We ran r2SCAN shifted to the HSE06 gap on Hf2ON2 (space group P1) and found that its direct absorption edge (α = 1 μm⁻¹) is 3.73 eV, its calculated absorption onset relative to the band gap is 0.53 eV, its direct absorption edge (α = 10 μm⁻¹) is 4.28 eV, its α at 589 nm (direct transitions only) is 0.00 per μm and its maximum theoretical PV efficiency for a 0.5-micrometer-thick absorber (direct absorption only) is 0.8 %.
When TlLuP2S6 (space group P21) is calculated with r2SCAN shifted to the HSE06 gap, the direct absorption edge (α = 1 μm⁻¹) is 3.38 eV, the calculated absorption onset relative to the band gap is 0.29 eV, the direct absorption edge (α = 10 μm⁻¹) is 3.89 eV, the α at 589 nm (direct transitions only) is 0.00 per μm and the maximum theoretical PV efficiency for a 0.5-micrometer-thick absorber (direct absorption only) is 1.7 %.